Computed values

Y6CrTe2 [P-62m]
functional: r2SCAN+SOC
magnetocrystalline anisotropy constant: -0.13 MJ/m³

ZnMoF6 [R-3]
functional: r2SCAN+U
net magnetic moment μ: 0.25 μ_B/atom

AsS2 [C2]
functional: r2SCAN+SOC
900 K conductivity-to-relaxation-time ratio (undoped): 9.1e-05 ×10¹⁸ per Ω m s

TaSbO4 [Pc]
functional: DFT-r2SCAN
V_zz at the Ta nucleus: -17.0 ×10²¹ V/m²
electric field gradient asymmetry η at the tantalum nucleus: 0.37
Ta quadrupolar coupling constant C_Q (absolute value): 1303 MHz
position of the highest-frequency peak in the tantalum NQR spectrum: 275 MHz
V_zz at the Sb nucleus: -26.2 ×10²¹ V/m²
electric field gradient asymmetry η at the antimony nucleus: 0.13

AuTaO4 [Cmmm]
functional: DFT-r2SCAN
formation energy: -1.73 eV atom⁻¹

Si2O3(OH)2 [C2]
functional: r2SCAN+rVV10
number of 1s electrons per hydrogen atom in filled states: 0.3
VBM-referenced center of mass of the occupied H 1s partial DOS: -6.12 eV
number of 3p electrons per silicon atom in filled states: 0.9
VBM-referenced center of mass of the occupied Si 3p partial DOS: -4.45 eV
number of 2p electrons per oxygen atom in filled states: 5.2
VBM-referenced center of mass of the occupied O 2p partial DOS: -2.65 eV

Rb3Pt2O6 [R-3]
functional: DFT-r2SCAN
mean atoms-in-molecules (AIM) charge on Rb: 0.87 e
mean atoms-in-molecules (AIM) charge on Pt: 1.60 e
mean atoms-in-molecules (AIM) charge on O: -0.97 e

BiCo2BP2O10 [P21/m], (011) facet, terminated by O over O, O and P, from the bulk band edges
functional: DFT-HSE06
E_vac − E_VBM: 8.99 eV

fibrous red P [P-1], Si on P's site, site 2i at 0.08 0.42 0.07, in the growth that favours it most
functional: r2SCAN+rVV10 with HSE06 band edges
defect formation energy with E_F halfway between the VBM and CBM: 1.25 eV

higher manganese silicide Mn4Si7, uniaxial strain ∥ [001]: +1.6%
functional: DFT-PBEsol
remark: without LO-TO splitting
highest optical phonon frequency at Γ: 537 cm⁻¹

EuPaP2 [R-3m]
functional: DFT-r2SCAN
density of states at the Fermi energy: 0.87 per eV per atom

Ca2RhPt3Al4 [P-4m2]
functional: DFT-r2SCAN
formation energy: -1.08 eV atom⁻¹

Zr2Ru3Sb2 [R3m], (01-15) facet, terminated by Sb over Ru
functional: DFT-r2SCAN
vacuum work function: 4.17 eV

TlCuZrTe3 [P21/m]
functional: r2SCAN+rVV10
V_zz at the Zr nucleus: -2.91 ×10²¹ V/m²
electric field gradient asymmetry η at the zirconium nucleus: 0.02
Zr quadrupolar coupling constant C_Q (absolute value): 12.4 MHz
position of the highest-frequency peak in the zirconium NQR spectrum: 3.72 MHz

PtSiS [P213]
functional: DFT-PBEsol
area-weighted mean surface energy from the Wulff construction: 1.46 J m-2
degree of flatness of the equilibrium particle shape: 1
elongation of the equilibrium crystal shape: 1
E_f of a 5 nm nanoparticle: -0.598 eV atom⁻¹

Pd5Ag4 [I4/mmm]
functional: PET-OMat-S (machine-learned potential)
B_0: 128 GPa